DFT results

r²SCAN+rVV10 shifted to the HSE06 gap gives C12H11Br2CuN3 (space group P21, No. 4) a calculated absorption onset relative to the band gap of 0.32 eV, a photon energy hν at the 10 per micron onset of direct absorption of 4.03 eV, an α at 589 nm (direct transitions only) of 0.00 per μm and a maximum theoretical PV efficiency for a 0.5-micrometer-thick absorber (direct absorption only) of 2.6 %.
r²SCAN shifted to the HSE06 gap gives Na3LiPu2S6 (space group C2/m, No. 12) a calculated absorption onset relative to the band gap of 0.25 eV, a photon energy hν at the 10 per micron onset of direct absorption of 2.10 eV, an α at 589 nm (direct transitions only) of 10 per μm and a maximum theoretical PV efficiency for a 0.5-micrometer-thick absorber (direct absorption only) of 22.6 %.
r²SCAN shifted to the HSE06 gap + spin-orbit coupling predicts that CsLuTe2 (space group P63/mmc, No. 194) has a calculated absorption onset relative to the band gap of 0.96 eV, a photon energy hν at the 10 per micron onset of direct absorption of 2.82 eV, an α at 589 nm (direct transitions only) of 0.00 per μm and a maximum theoretical PV efficiency for a 0.5-micrometer-thick absorber (direct absorption only) of 6.3 %.
r²SCAN shifted to the HSE06 gap predicts that PbZrS3 (space group Pnma, No. 62) has a calculated absorption onset relative to the band gap of 0.28 eV, a photon energy hν at the 10 per micron onset of direct absorption of 2.73 eV, an α at 589 nm (direct transitions only) of 0.24 per μm and a maximum theoretical PV efficiency for a 0.5-micrometer-thick absorber (direct absorption only) of 15.6 %.
r²SCAN shifted to the HSE06 gap predicts that K3RuO4F (space group I4/mcm, No. 140) has a calculated absorption onset relative to the band gap of 0.09 eV, a photon energy hν at the 10 per micron onset of direct absorption of 2.82 eV, an α at 589 nm (direct transitions only) of 0.00 per μm and a maximum theoretical PV efficiency for a 0.5-micrometer-thick absorber (direct absorption only) of 3.5 %.
r²SCAN shifted to the HSE06 gap gives KCd4P3 (space group R-3m, No. 166) a calculated absorption onset relative to the band gap of 0.07 eV, a photon energy hν at the 10 per micron onset of direct absorption of 2.08 eV, an α at 589 nm (direct transitions only) of 12 per μm and a maximum theoretical PV efficiency for a 0.5-micrometer-thick absorber (direct absorption only) of 17.4 %.
r²SCAN shifted to the HSE06 gap + spin-orbit coupling gives K3YBi2Te6 (space group C2/m) a calculated absorption onset relative to the band gap of 0.18 eV, a photon energy hν at the 10 per micron onset of direct absorption of 1.72 eV, an α at 589 nm (direct transitions only) of 30 per μm and a maximum theoretical PV efficiency for a 0.5-micrometer-thick absorber (direct absorption only) of 25.1 %.
r²SCAN shifted to the HSE06 gap predicts that Rb2BaOs2O7 (space group I4/mmm, No. 139) has a calculated absorption onset relative to the band gap of 0.37 eV, a photon energy hν at the 10 per micron onset of direct absorption of 2.64 eV, an α at 589 nm (direct transitions only) of 0.00 per μm and a maximum theoretical PV efficiency for a 0.5-micrometer-thick absorber (direct absorption only) of 11.8 %.
r²SCAN+U shifted to the HSE06 gap gives MgCoO(PO4) (space group P-1, No. 2) a calculated absorption onset relative to the band gap of 0.04 eV, a photon energy hν at the 10 per micron onset of direct absorption of 3.11 eV, an α at 589 nm (direct transitions only) of 0.00 per μm and a maximum theoretical PV efficiency for a 0.5-micrometer-thick absorber (direct absorption only) of 4.3 %.
r²SCAN+rVV10 shifted to the HSE06 gap predicts that PI3 (space group P-31m, No. 162) has a calculated absorption onset relative to the band gap of 0.06 eV, a photon energy hν at the 10 per micron onset of direct absorption of 2.37 eV, an α at 589 nm (direct transitions only) of 0.00 per μm and a maximum theoretical PV efficiency for a 0.5-micrometer-thick absorber (direct absorption only) of 15.4 %.
r²SCAN+rVV10 shifted to the HSE06 gap predicts that LaZn3As3 (space group P63/m, No. 176) has a calculated absorption onset relative to the band gap of 0.37 eV, a photon energy hν at the 10 per micron onset of direct absorption of 1.66 eV, an α at 589 nm (direct transitions only) of 13 per μm and a maximum theoretical PV efficiency for a 0.5-micrometer-thick absorber (direct absorption only) of 20.5 %.
r²SCAN shifted to the HSE06 gap + spin-orbit coupling gives K4US5 (space group I4, No. 79) a calculated absorption onset relative to the band gap of 0.20 eV, a photon energy hν at the 10 per micron onset of direct absorption of 2.65 eV, an α at 589 nm (direct transitions only) of 0.00 per μm and a maximum theoretical PV efficiency for a 0.5-micrometer-thick absorber (direct absorption only) of 16.7 %.
r²SCAN shifted to the HSE06 gap + spin-orbit coupling gives ZnTe (space group P42/mnm, No. 136) a calculated absorption onset relative to the band gap of 0.08 eV, a photon energy hν at the 10 per micron onset of direct absorption of 3.21 eV, an α at 589 nm (direct transitions only) of 0.00 per μm and a maximum theoretical PV efficiency for a 0.5-micrometer-thick absorber (direct absorption only) of 17.4 %.
r²SCAN+U shifted to the HSE06 gap predicts that Na4LiCo3O8 (space group C2/m, No. 12) has a calculated absorption onset relative to the band gap of 0.03 eV, a photon energy hν at the 10 per micron onset of direct absorption of 2.83 eV, an α at 589 nm (direct transitions only) of 0.00 per μm and a maximum theoretical PV efficiency for a 0.5-micrometer-thick absorber (direct absorption only) of 14.7 %.
r²SCAN+rVV10 shifted to the HSE06 gap gives K2Ti2Se5 (space group C2/c, No. 15) a calculated absorption onset relative to the band gap of 0.24 eV, a photon energy hν at the 10 per micron onset of direct absorption of 2.09 eV, an α at 589 nm (direct transitions only) of 11 per μm and a maximum theoretical PV efficiency for a 0.5-micrometer-thick absorber (direct absorption only) of 20.5 %.
r²SCAN+rVV10 shifted to the HSE06 gap gives CsGeTaS5 (space group P-1) a calculated absorption onset relative to the band gap of 0.06 eV, a photon energy hν at the 10 per micron onset of direct absorption of 2.01 eV and a maximum theoretical PV efficiency for a 0.5-micrometer-thick absorber (direct absorption only) of 26.9 %.
r²SCAN shifted to the HSE06 gap predicts that Eu(OH)F (space group C2/m, No. 12) has a calculated absorption onset relative to the band gap of 0.17 eV, a photon energy hν at the 10 per micron onset of direct absorption of 2.39 eV, an α at 589 nm (direct transitions only) of 2.2 per μm and a maximum theoretical PV efficiency for a 0.5-micrometer-thick absorber (direct absorption only) of 20.6 %.
r²SCAN+rVV10 shifted to the HSE06 gap gives Ba6BiSb2P (space group P21/c, No. 14) a calculated absorption onset relative to the band gap of 0.17 eV, a photon energy hν at the 10 per micron onset of direct absorption of 1.84 eV, an α at 589 nm (direct transitions only) of 22 per μm and a maximum theoretical PV efficiency for a 0.5-micrometer-thick absorber (direct absorption only) of 28.7 %.
r²SCAN shifted to the HSE06 gap + spin-orbit coupling predicts that RbKAgBi (space group Amm2, No. 38) has a calculated absorption onset relative to the band gap of 0.37 eV, a photon energy hν at the 10 per micron onset of direct absorption of 1.82 eV, an α at 589 nm (direct transitions only) of 29 per μm and a maximum theoretical PV efficiency for a 0.5-micrometer-thick absorber (direct absorption only) of 22.4 %.
r²SCAN+rVV10 shifted to the HSE06 gap gives CaBi2S4 (space group R-3m, No. 166) a calculated absorption onset relative to the band gap of 0.38 eV, a photon energy hν at the 10 per micron onset of direct absorption of 2.84 eV, an α at 589 nm (direct transitions only) of 0.31 per μm and a maximum theoretical PV efficiency for a 0.5-micrometer-thick absorber (direct absorption only) of 15.9 %.
r²SCAN+U shifted to the HSE06 gap gives NaNiPdO4 (space group Imma, No. 74) a calculated absorption onset relative to the band gap of 0.39 eV, a photon energy hν at the 10 per micron onset of direct absorption of 2.81 eV, an α at 589 nm (direct transitions only) of 0.13 per μm and a maximum theoretical PV efficiency for a 0.5-micrometer-thick absorber (direct absorption only) of 14.5 %.
r²SCAN+U shifted to the HSE06 gap predicts that Li2CrTc3O8 (space group R3m) has a calculated absorption onset relative to the band gap of 0.28 eV, a photon energy hν at the 10 per micron onset of direct absorption of 1.10 eV, an α at 589 nm (direct transitions only) of 5.1 per μm and a maximum theoretical PV efficiency for a 0.5-micrometer-thick absorber (direct absorption only) of 18.1 %.
r²SCAN+U shifted to the HSE06 gap gives Sr2NbVO6 (space group C2/m, No. 12) a calculated absorption onset relative to the band gap of 0.64 eV, a photon energy hν at the 10 per micron onset of direct absorption of 2.69 eV, an α at 589 nm (direct transitions only) of 0.00 per μm and a maximum theoretical PV efficiency for a 0.5-micrometer-thick absorber (direct absorption only) of 7.5 %.
r²SCAN+U+rVV10 shifted to the HSE06 gap gives PbMnCl6 (space group C2/c) a calculated absorption onset relative to the band gap of 0.13 eV, a photon energy hν at the 10 per micron onset of direct absorption of 2.38 eV, an α at 589 nm (direct transitions only) of 1.8 per μm and a maximum theoretical PV efficiency for a 0.5-micrometer-thick absorber (direct absorption only) of 20.1 %.